Computed values

Task: estimate the r²SCAN+U result for Na₂MgMnO₄ (space group P2/m).
Answer: mean electron effective mass 2.00 electron masses

Task: estimate the GGA-PBEsol result for SrBiF₅ (space group C2/c).
Answer: mean electron effective mass 1.35 electron masses

Task: estimate the r²SCAN+rVV10 result for Rb₄Au₂SbP (space group Amm2).
Answer: mean electron effective mass 0.42 electron masses

Q: What does r²SCAN give for LiNbO3 (space group P4mm)?
A: The mean electron effective mass is 0.55 electron masses.

Task: estimate the LDA result for LiAlS2 (space group R3m).
Answer: mean electron effective mass 0.37 electron masses

Q: What does r²SCAN+rVV10 give for Fr₂NaBi (space group P6₃/mmc)?
A: The mean electron effective mass is 0.10 electron masses.

Q: What does r²SCAN+rVV10 give for CsLiO (space group Cmce)?
A: The mean electron effective mass is 0.82 electron masses.

Q: What does r²SCAN+rVV10 give for NaLiTeCl6 (space group P-31c)?
A: The mean electron effective mass is 6.50 electron masses.

Task: estimate the r²SCAN+rVV10 result for Sr₃Tm₂UP₆ (space group C2/m).
Answer: mean electron effective mass 9.30 electron masses

Task: estimate the r²SCAN result for Be3Cd2Zn2Se7 (space group R3m).
Answer: mean electron effective mass 0.18 electron masses

Q: What does r²SCAN+rVV10 give for Al₄(P₂S₆)₃ (space group C2)?
A: The mean electron effective mass is 0.74 electron masses.

Q: What does optB88-vdW give for K2MgCl2I2 (space group I4/mmm)?
A: The mean electron effective mass is 0.46 electron masses.

Q: What does r²SCAN give for TiCrFeGa (space group F4̄3m)?
A: The mean electron effective mass is 1.10 electron masses.

Task: estimate the r²SCAN result for LiSm₂MnS₅ (space group Cmc2₁).
Answer: mean electron effective mass 0.70 electron masses

Q: What does r²SCAN+rVV10 give for K₃Ho₃NpS₈ (space group R3̄m)?
A: The mean electron effective mass is 4.30 electron masses.

Task: estimate the rVV10 result for C13H10N4Se5 (space group C2).
Answer: mean electron effective mass 2.15 electron masses